Simulation summary

At the mBEEF level, Y<sub>2</sub>SbTe [No. 160] shows a formation energy of -1.37 eV per atom.

According to r2SCAN, SrSnGe [No. 156] has a calculated band gap with SOC of 0.00 eV.

At the r2SCAN+rVV10 level, Ge<sub>4</sub>Te<sub>3</sub>S [No. 166] (temperature: 300) shows a highest principal lattice thermal conductivity (LTC) at 300 K from an r2SCAN phonon BTE calculation of 3.85 W m⁻¹ K⁻¹, an average LTC at 300 K excluding isotope scattering, from r2SCAN Boltzmann transport calculations of 2.79 W m⁻¹ K⁻¹, a Γ<sub>4ph</sub>/Γ<sub>total</sub> of heat-carrying phonons at 300 K (r2SCAN, BTE) of 7.0 %, a phonon mean free path at 50% cumulative lattice thermal conductivity at 300 K (BTE, r2SCAN) of 34.7 nm, an a-axis lattice thermal conductivity at 300 K (r2SCAN, phonon BTE) of 3.85 W m⁻¹ K⁻¹ and a κ<sub>lat</sub>,b (300 K, BTE, r2SCAN) of 3.85 W m⁻¹ K⁻¹.

According to r2SCAN+D3(BJ), Sc<sub>8</sub>AsP<sub>3</sub>Se<sub>4</sub> [No. 166] (remark: doubtful: it includes the strain energy of another functional's geometry) has a formation energy of -1.89 eV per atom.

According to HSE06, Pt4SiGe3 [Pmm2] has a N(E) within ~0.2 eV of E<sub>F</sub> of 0.523 states/eV per atom.

According to PBEsol, Sc<sub>2</sub>TaMn<sub>2</sub> [No. 65] has a net spin moment of 0.17 Bohr magnetons per atom.

According to r2SCAN, the (21-1) surface of Be2GeSiBN5 [C2] (remark: may be polar) has a surface energy of 2.47 J m⁻².

At the r2SCAN with spin–orbit coupling level, La<sub>4</sub>N<sub>2</sub>Se<sub>2</sub>S [No. 12] (remark: The undoped crystal's own electrons and holes change the coefficient by 10 μV/K or more up to 10¹⁸ per cm³ at 900 K, and the second set's often at heavier doping and lower temperature too. Those values hang on the gap, and on giving electrons and holes the same relaxation time. r2SCAN usually makes a gap too narrow. HSE06 gives these bands a gap of 1.62 eV) shows a Seebeck coefficient α (undoped, direction of maximum σ, T = 600 K) of -862 μV K⁻¹, a Seebeck coefficient α (undoped, direction of maximum σ, T = 900 K) of -652 μV K⁻¹, an undoped Seebeck coefficient along the second-best conducting direction at 600 K of 1076 μV K⁻¹, an undoped Seebeck coefficient along the second-best conducting direction at 900 K of 726 μV K⁻¹, a thermoelectric power of the undoped crystal along its least conducting principal axis at 600 K of 123 μV K⁻¹ and a thermoelectric power of the undoped crystal along its least conducting principal axis at 900 K of 134 μV K⁻¹.

At the r2SCAN level, CaFe2O4-type BaEr<sub>2</sub>O<sub>4</sub> (remark: 4f levels left out) shows a dE_g/dP of 3.3 meV/GPa, a calculated bandgap volume deformation potential α<sub>V</sub> of -0.44 eV, a calculated logarithmic volume derivative of the minimum direct bandgap of -0.44 eV and a bulk modulus B of 132 GPa.

At the HSE06 level, PbCo<sub>3</sub>(CO<sub>3</sub>)<sub>4</sub> [No. 155] shows a magnitude of the largest Co magnetic moment within atomic spheres of 2.64 μB.

At the r2SCAN+rVV10 level, amorphous Si–Te (39 at.% Si and 61 at.% Te) (remark: a learned potential made the glass) shows a c<sub>v</sub> (harmonic, 100 K) of 0.176 J/g·K, a c<sub>v</sub> (harmonic, 150 K) of 0.212 J/g·K, a c<sub>v</sub> (harmonic, 200 K) of 0.234 J/g·K, a c<sub>v</sub> (harmonic, 250 K) of 0.248 J/g·K, a c<sub>v</sub> (harmonic, 300 K) of 0.256 J/g·K and a c<sub>v</sub> (harmonic, 400 K) of 0.266 J/g·K.

At the r2SCAN level, D022 WNi<sub>3</sub> shows a mean atomic volume of 11.6 Å^3/atom.